rhombohedral CaZnAsH [R3̄m] by DFT (PBEsol) → orientationally averaged effective hole mass (harmonic average) 0.258 m_0, modulus of rigidity (Hill average) 43.91 GPa, E_Hill 105.7 GPa, elastic tensor component C11 130.6 GPa, elastic tensor component C12 36.85 GPa
monoclinic Sn₇Ge₂Si₇ [P2], Sb-on-Sn substitution (site 4 of 5), substituted fraction x = 1/14 by HSE06 hybrid DFT → mean density of states in a window of roughly ±0.4 eV centred on E_F 0.174 states/eV per atom